First-principles data

[HSEsol] Ca2PdN2 [Immm]: magnetic moment per formula unit = 0.00 μB
[DFT (r2SCAN)] V7W2Mo2 [C2/m]: magnetic moment per formula unit = 1.55 μB
[DFT (r2SCAN)] TaW2C3 [P63/mmc, no. 194]: magnetic moment per formula unit = 0.00 μB
[DFT (r2SCAN)] Cr2TiO5 [Cmcm, no. 63] (remark: the magnetic order is undecided): magnetic moment per formula unit = 6.0 μB
[DFT (r2SCAN)] La3SiN [Pm-3m]: magnetic moment per formula unit = 0.00 μB
[DFT (r2SCAN)] Cs2NaNbOF5 [I4mm, no. 107]: magnetic moment per formula unit = 0.00 μB
[DFT (r2SCAN)] Na2ZnSnGe4 [I-42d, no. 122]: magnetic moment per formula unit = 0.00 μB
[optB88-vdW] FeNi2 [P2/m, no. 10]: magnetic moment per formula unit = 3.86 μB
[PBE+U] BaMnSb2 [I4/mmm, no. 139]: magnetic moment per formula unit = 0.00 μB
[DFT (r2SCAN)] CuBe2AlSe4 [I-42m]: magnetic moment per formula unit = 0.00 μB
[PBE+U] LuMn2O4 [I41/a]: magnetic moment per formula unit = 0.00 μB
[DFT (r2SCAN)] Ti5Nb5Ge6 [Amm2]: magnetic moment per formula unit = 0.00 μB
[DFT (r2SCAN)] Co3Cu4Ni [Pm, no. 6] (remark: another spin order may be lower): magnetic moment per formula unit = 5.93 μB
[r2SCAN+U] FeScGe2O7 [C2, no. 5]: magnetic moment per formula unit = 0.00 μB
[DFT-PBE] PrPd2Sb2 [I4/mmm, no. 139] (remark: another spin order may be lower): magnetic moment per formula unit = 2.37 μB
[DFT (r2SCAN)] SrRh2Ge2 [I4/mmm, no. 139]: magnetic moment per formula unit = 0.00 μB
[DFT (r2SCAN)] Ba5CaGa4 [C2/m, no. 12]: magnetic moment per formula unit = 0.00 μB
[AM05] RuNiF6 [R-3, no. 148] (remark: other calculations of this phase find no net moment): magnetic moment per formula unit = 4.0 μB
[DFT (r2SCAN)] CsAgF6 [R-3, no. 148]: magnetic moment per formula unit = 0.00 μB
[r2SCAN+rVV10] CaOsO4 [I41/a]: magnetic moment per formula unit = 0.00 μB
[DFT-PBEsol] MoReS4 [P-6m2, no. 187]: magnetic moment per formula unit = 0.40 μB
[DFT (r2SCAN)] KCuF2 [I41/amd, no. 141]: magnetic moment per formula unit = 0.00 μB
[r2SCAN+U] SrV10O15 [Cmce, no. 64]: magnetic moment per formula unit = 0.00 μB
[DFT (r2SCAN)] Cs3AlO3 [P21/c, no. 14]: magnetic moment per formula unit = 0.00 μB
[r2SCAN+U] La2MgNiO5 [P21/m, no. 11]: magnetic moment per formula unit = 0.00 μB
[DFT (r2SCAN)] CrPt4CuGa2 [P4/mmm, no. 123]: magnetic moment per formula unit = 0.00 μB
[DFT-PBE] NaCrSe2 [R-3m, no. 166]: magnetic moment per formula unit = 3.0 μB
[DFT (r2SCAN)] Li7Sn2 [P-3m1]: magnetic moment per formula unit = 0.00 μB
[r2SCAN+rVV10] FrCuAmS3 [Cmcm]: magnetic moment per formula unit = 0.00 μB
[HSEsol] Mn2Ga2Se5 [P-3m1] (remark: not the ground state): magnetic moment per formula unit = 9.97 μB
[r2SCAN+U] CrPaSb2O8 [Cmmm, no. 65]: magnetic moment per formula unit = 0.00 μB
[DFT-PBE] Mn3SnC [P-4m2, no. 115]: magnetic moment per formula unit = 0.00 μB